Simulation summary

According to r2SCANh, BiCu15CdZn8Ge7S32 in P1 has a conventional cell volume of 1224 Å³ and a number of formula units Z of 1.
According to PBEsol, Sr2CaGa3Si3H3 in R3 has a conventional cell volume (hexagonal axes, 36 atoms) of 631.4 Å³.
According to r2SCAN, CsCrS2 in R-3m has a conventional cell volume (hexagonal axes) of 277.5 Å³, a number of formula units Z of 3 and a volume per atom of 23.12 Å³.
At the r2SCAN level, Y3Ir3Si2 in Pnma shows a conventional cell volume of 615.4 Å³ and a number of formula units Z of 4.